DFT results

| crystal | symmetry | case | method | result | expt. |
|---|---|---|---|---|---|
| Ge2H12B2N2 | P2_1/c, monoclinic | at 2 GPa | LDA | electron effective mass 0.58 mₑ | - |
| Ca2MgAsN | P4/mmm, tetragonal | - | optB86b-vdW | mean atomic volume 19 Å³ per atom | - |
| Rb2NpO4(O2) | Immm, orthorhombic | - | r²SCAN | electron density-of-states effective mass 30 mₑ; N_c at room temperature 4.1e+21 per cm³; energy offset of the next same-spin conduction band 0.63 eV; hole effective mass m_h* 20 mₑ; hole DOS effective mass 14 mₑ; N_v at room temperature 1.3e+21 per cm³ | - |
| KMnCl3 (potassium manganese trichloride) | P4/mbm, tetragonal | - | r2SCAN+U | maximum local spin magnetic moment μ_spin within a sphere 4.47 μB; energy of the most stable non-altermagnetic spin configuration with respect to the most stable altermagnetic one -10 meV per magnetic atom | KMnCl3 (orthorhombic, Pnma): ordered moment = 3.78 μB (for Mn, 1.4 K) |